Simulation summary

NiSi on an In2AsP(001) substrate
functional: r²SCAN with HSE06 band edges
remark: this method failed a lab check: a barrier's change between two contacts on one III–V crystal; this method failed a lab check: a barrier's change between two nitrides or other such compounds on Si or Ge
φBn: 0.109 eV
φBp: 0.642 eV

VRh3 on a c-BN(001) substrate
functional: r²SCAN with HSE06 band edges
remark: this method failed its lab check
φBn: 3.41 eV
φBp: 2.37 eV

Fm-3m Pd(100) on P-3m1 SnSe2(0001)
functional: r²SCAN+rVV10 with HSE06 band edges
remark: this method failed a lab check: a barrier's change between two metals on one substrate
φBn: 0.164 eV
φBp: 1.10 eV

LaAlO3(10−14) covered by Fe(110)
functional: r²SCAN+rVV10 with HSE06 band edges
φBn: 1.33 eV

ThO2(111) covered by Cu(001)
functional: r²SCAN+rVV10 with HSE06 band edges
φBn: 2.44 eV

TiNi3 on a Si(111) substrate
functional: r²SCAN with HSE06 band edges
remark: this method failed its lab check
φBn: 0.56 eV
φBp: 0.56 eV

CuS2 on Ge(001)
functional: r²SCAN with HSE06 band edges
remark: this method failed its lab check
φBn: 0.31 eV
φBp: 0.34 eV

Pm-3n Nb3Au(111) on R-3m GaGeTe(0001)
functional: r²SCAN+rVV10 with HSE06 band edges
remark: this method failed a lab check: a barrier's change between two metals on one substrate
φBn: 0.81 eV
φBp: -0.01 eV

Ca-terminated CaZrO3(010) covered by Ta(110)
functional: r²SCAN+rVV10 with HSE06 band edges
φBn: 0.94 eV

CaF2(110) covered by Zn(0001)
functional: r²SCAN+rVV10 with HSE06 band edges
φBn: 4.02 eV

L12 ScRh3(100) contact to body-centered cubic Ag3PO4(100)
functional: r²SCAN+rVV10 with HSE06 band edges
remark: this method failed a lab check: a barrier's change between two metals on one substrate
φBn: 0.185 eV
φBp: 1.58 eV

TiN(100)/monolayer ZrNCl contact
functional: r²SCAN+rVV10 with HSE06 band edges
remark: this method failed a lab check: a barrier's change between two contacts, against spectra
φBn: -0.014 eV
φBp: 2.895 eV

orthorhombic PtSi(101) contact to orthorhombic GeF2(011)
functional: r²SCAN+rVV10 with HSE06 band edges
remark: this method failed a lab check: a barrier's change between two metals on one substrate
φBn: 2.70 eV
φBp: 2.44 eV

LiF(001) covered by CuAu(101)
functional: r²SCAN+rVV10 with HSE06 band edges
φBn: 6.84 eV

cubic TiN(100) contact to trigonal SrZn2P2(0001)
functional: r²SCAN+rVV10 with HSE06 band edges
remark: this method failed a lab check: a barrier's change between two metals on one substrate
φBn: 0.269 eV
φBp: 1.18 eV

Ni(001) on Sr-ended SrHfO3(010) (orthorhombic perovskite structure)
functional: r²SCAN+rVV10 with HSE06 band edges
φBn: 2.54 eV

monolayer ZrS2 on Td-WTe2
functional: r²SCAN+rVV10 with HSE06 band edges
remark: this method failed a lab check: a barrier's change between two contacts, against spectra
φBn: 0.263 eV
φBp: 1.724 eV

I41/amd Mo2N(100) on Pnma GeSe(100)
functional: r²SCAN+rVV10 with HSE06 band edges
remark: this method failed a lab check: a barrier's change between two metals on one substrate
φBn: 0.41 eV
φBp: 0.92 eV

Hf0.9Y0.1O1.95 in contact with monolayer WS2
functional: r²SCAN with hybrid band edges
remark: a learned potential made the glass; this method failed its lab check
conduction-band offset ΔEc (insulator relative to the semiconductor): 2.001 eV
valence-band offset ΔEv (hole barrier): 2.079 eV

CaCu5-type ThIr5(10-10) contact to cubic GaAs(110)
functional: r²SCAN+rVV10 with HSE06 band edges
remark: this method failed a lab check: a barrier's change between two metals on one substrate
φBn: 0.807 eV
φBp: 0.499 eV

Y5Si3 on a Si(111) substrate, with interfacial Li
functional: r²SCAN with HSE06 band edges
remark: this method failed its lab check
φBn: 0.18 eV
φBp: 0.93 eV

P0.7Ga0.3O2.2 in contact with GaN
functional: r²SCAN with hybrid band edges
remark: a learned potential made the glass; this method failed a lab check: barrier for electrons
conduction-band offset ΔEc (insulator relative to the semiconductor): 3.382 eV

cubic YMg(111) contact to α-B6O(0001)
functional: r²SCAN+rVV10 with HSE06 band edges
remark: this method failed a lab check: a barrier's change between two metals on one substrate
φBn: -0.25 eV
φBp: 3.06 eV

HfNi2Ga on ZnTe(001)
functional: r²SCAN with HSE06 band edges
remark: this method failed its lab check
φBn: 0.93 eV
φBp: 1.03 eV

LaRh2 on a ZnO(0001) substrate
functional: r²SCAN with HSE06 band edges
remark: this method failed its lab check
φBn: -0.28 eV
φBp: 2.78 eV

rhombohedral Ni3Se2(10-11) contact to hexagonal WSe2(0001)
functional: r²SCAN+rVV10 with HSE06 band edges
remark: this method failed a lab check: a barrier's change between two metals on one substrate
φBn: 0.85 eV
φBp: 0.57 eV

orthorhombic Nb3B4(001) contact to α-Li2O(111)
functional: r²SCAN+rVV10 with HSE06 band edges
remark: this method failed a lab check: a barrier's change between two metals on one substrate
φBn: 2.28 eV
φBp: 4.39 eV

Rh(111) on Ta3N5(011) (pseudobrookite structure)
functional: r²SCAN+rVV10 with HSE06 band edges
φBn: 0.44 eV

Co(0001)/monolayer α-In2Se3 (octahedral In down) contact
functional: r²SCAN+rVV10 with HSE06 band edges
remark: the sheet didn't stay whole; this method failed a lab check: a barrier's change between two contacts, against spectra
φBn: -0.272 eV
φBp: 1.81 eV

rhombohedral PtTe(0001) contact to tetragonal PtS(101)
functional: r²SCAN+rVV10 with HSE06 band edges
remark: this method failed a lab check: a barrier's change between two metals on one substrate
φBn: 0.81 eV
φBp: 0.75 eV

hexagonal Re(10-10) contact to monoclinic Al2O3(100)
functional: r²SCAN+rVV10 with HSE06 band edges
remark: this method failed a lab check: a barrier's change between two metals on one substrate
φBn: 2.19 eV
φBp: 4.44 eV

cubic TiIr3(110) contact to orthorhombic Sb2S3(100), lattice match 2
functional: r²SCAN+rVV10 with HSE06 band edges
remark: this method failed a lab check: a barrier's change between two metals on one substrate
φBn: 1.37 eV
φBp: 0.412 eV